TlDyTe2 (R-3m) by r²SCAN → density ρ 7.43 g cm⁻³, energy relative to competing phases -57 meV/atom [lab value: density 7.39 g/cm³ (α-NaFeO2 type, X-ray density)]
Ca2Ni12As7 (P-6) by GGA-PBEsol → intrinsic resistivity at 300 K 87 μΩ·cm
In5Pd11 (P2/m, #10) by r²SCAN → average Pd Bader charge -0.35 e, average In Bader charge 0.77 e
Sn2PdSrGe (I4mm, #107) by r²SCAN → magnitude of C_Q(Pd) 51.7 MHz, highest zero-field quadrupole resonance frequency of the Pd nuclei 15.5 MHz, tin electric field gradient (V_zz) 17.3 ×10²¹ V/m², tin electric field gradient (EFG) asymmetry parameter 0.37, germanium electric field gradient (V_zz) -7.76 ×10²¹ V/m², germanium electric field gradient (EFG) asymmetry parameter 0.00
Pt3Te4(0001) [R-3m] covered by Fe2B(101) [I4/mcm] by r2SCAN+rVV10 → work of interfacial separation 1.48 J/m^2, shortest distance across the interface 2.50 angstrom, Φ(Fe2B) − Φ(Pt3Te4) -0.55 eV
Ba2(BO3)I (P-3m1) by r²SCAN → I 5p orbital occupancy per atom 5.7, barycentre of the filled part of the I 5p band referenced to the valence band edge E_v -1.51 eV
TaCu2AgSe4 (P-42m, #111), self-trapped hole (STH) by r2SCAN+rVV10 (remark: no self-trapped carrier was found) → polaron self-trapping energy 0.00 eV
ZnCaBaP2 (Cmc2_1, #36), at 300 K by r2SCAN+rVV10 → a-axis lattice thermal conductivity 4.2 W/(m K), phonon thermal conductivity along b 1.6 W/(m K), LTC along the c-axis 2.2 W/(m K)
RuO2(110)/1L SnS2 by r2SCAN+rVV10 → unrelaxed interfacial cleavage energy 0.335 J/m^2, interlayer distance 2.396 angstrom, contact work function 5.509 eV, sheet-induced vacuum level shift 0.069 eV
AgAsSeO6 (0001) (P312, #149), outermost layer half a plane of Ag, subsurface 3 O by r²SCAN → calculated band gap at the surface 0.76 eV
Sc8Ge3SeS4 (R-3m, #166) by r²SCAN → bulk modulus B_0 89 GPa
CuLi6Cl8 (I4/mmm, #139) by r2SCAN+U → energy above the hull (EAH) 10 meV/atom, density ρ 2.42 g cm⁻³